Calculated properties

monolayer WSi2N4/TiS2 interface
functional: r²SCAN+rVV10
unrelaxed separation energy per unit area: 0.306 J/m²
vertical distance between the monolayer and the surface: 3.312 angstrom
contact work function: 5.910 eV
vacuum level with the sheet relative to that without it: -0.713 eV

monolayer GeS/As(0001) interface
functional: r²SCAN+rVV10
unrelaxed separation energy per unit area: 0.329 J/m²
vertical distance between the monolayer and the surface: 3.10 angstrom
contact work function: 4.43 eV
vacuum level with the sheet relative to that without it: 0.0157 eV

monolayer ZrS3/CoSi2(111) interface
functional: r²SCAN+rVV10
unrelaxed separation energy per unit area: 0.331 J/m²
vertical distance between the monolayer and the surface: 3.229 angstrom
contact work function: 5.264 eV
vacuum level with the sheet relative to that without it: -0.274 eV

monolayer MoSe2/Ta2Se interface
functional: r²SCAN+rVV10
unrelaxed separation energy per unit area: 0.360 J/m²
vertical distance between the monolayer and the surface: 3.332 angstrom
contact work function: 3.764 eV
vacuum level with the sheet relative to that without it: 0.333 eV

monolayer ZrS3/RhTe2 interface
functional: r²SCAN+rVV10
unrelaxed separation energy per unit area: 0.283 J/m²
vertical distance between the monolayer and the surface: 3.439 angstrom
contact work function: 5.193 eV
vacuum level with the sheet relative to that without it: -0.035 eV

monolayer PtS2 on Co(0001)
functional: r²SCAN+rVV10
unrelaxed separation energy per unit area: 1.637 J/m²
vertical distance between the monolayer and the surface: 2.074 angstrom
contact work function: 5.180 eV
vacuum level with the sheet relative to that without it: 0.137 eV

monolayer WSSe (Se side down)/ZrSiTe interface
functional: r²SCAN+rVV10
unrelaxed separation energy per unit area: 0.290 J/m²
vertical distance between the monolayer and the surface: 3.612 angstrom
contact work function: 4.908 eV
vacuum level with the sheet relative to that without it: 0.709 eV

monolayer MoS2 on Pt(111)
functional: r²SCAN+rVV10
unrelaxed separation energy per unit area: 1.099 J/m²
vertical distance between the monolayer and the surface: 2.388 angstrom
contact work function: 5.855 eV
vacuum level with the sheet relative to that without it: -0.760 eV

monolayer WSSe (S side down) on NiAl(110)
functional: r²SCAN+rVV10
unrelaxed separation energy per unit area: 0.686 J/m²
vertical distance between the monolayer and the surface: 2.424 angstrom
contact work function: 4.868 eV
vacuum level with the sheet relative to that without it: -0.917 eV

monolayer arsenene/VS2 interface
functional: r²SCAN+rVV10
unrelaxed separation energy per unit area: 0.290 J/m²
vertical distance between the monolayer and the surface: 3.27 angstrom
contact work function: 5.68 eV
vacuum level with the sheet relative to that without it: -0.528 eV

monolayer α-In2Se3 (tetrahedral In down)/Ti3C2Cl2 interface
functional: r²SCAN+rVV10
unrelaxed separation energy per unit area: 0.233 J/m²
vertical distance between the monolayer and the surface: 3.425 angstrom
contact work function: 4.272 eV
vacuum level with the sheet relative to that without it: 1.437 eV

monolayer SnO/Sb(01-12) interface
functional: r²SCAN+rVV10
unrelaxed separation energy per unit area: 0.299 J/m²
vertical distance between the monolayer and the surface: 3.542 angstrom
contact work function: 4.248 eV
vacuum level with the sheet relative to that without it: -0.191 eV

monolayer SnS2/ZrSiSe interface
functional: r²SCAN+rVV10
unrelaxed separation energy per unit area: 0.249 J/m²
vertical distance between the monolayer and the surface: 3.34 angstrom
contact work function: 4.91 eV
vacuum level with the sheet relative to that without it: 0.330 eV

monolayer MoSe2/AuIn2(111) interface
functional: r²SCAN+rVV10
unrelaxed separation energy per unit area: 0.441 J/m²
vertical distance between the monolayer and the surface: 2.887 angstrom
contact work function: 4.205 eV
vacuum level with the sheet relative to that without it: 0.260 eV

monolayer WSi2N4/Au(100) interface
functional: r²SCAN+rVV10
unrelaxed separation energy per unit area: 0.487 J/m²
vertical distance between the monolayer and the surface: 3.11 angstrom
contact work function: 5.14 eV
vacuum level with the sheet relative to that without it: -0.786 eV

monolayer MoTe2/Tl(0001) interface
functional: r²SCAN+rVV10
unrelaxed separation energy per unit area: 0.499 J/m²
vertical distance between the monolayer and the surface: 3.15 angstrom
contact work function: 3.59 eV
vacuum level with the sheet relative to that without it: 0.518 eV

monolayer ZrS2 on Mg(0001)
functional: r²SCAN+rVV10
unrelaxed separation energy per unit area: 1.040 J/m²
vertical distance between the monolayer and the surface: 2.143 angstrom
contact work function: 3.753 eV
vacuum level with the sheet relative to that without it: 1.448 eV

monolayer PtSe2/Ru(0001) interface
functional: r²SCAN+rVV10
unrelaxed separation energy per unit area: 1.87 J/m²
vertical distance between the monolayer and the surface: 2.29 angstrom
contact work function: 5.14 eV
vacuum level with the sheet relative to that without it: -0.0765 eV

monolayer WSe2/NiSi2(110) interface
functional: r²SCAN+rVV10
unrelaxed separation energy per unit area: 0.363 J/m²
vertical distance between the monolayer and the surface: 3.38 angstrom
contact work function: 4.94 eV
vacuum level with the sheet relative to that without it: -0.232 eV

monolayer MoSSe (Se side down) on Al(100)
functional: r²SCAN+rVV10
unrelaxed separation energy per unit area: 0.407 J/m²
vertical distance between the monolayer and the surface: 3.152 angstrom
contact work function: 4.418 eV
vacuum level with the sheet relative to that without it: 0.798 eV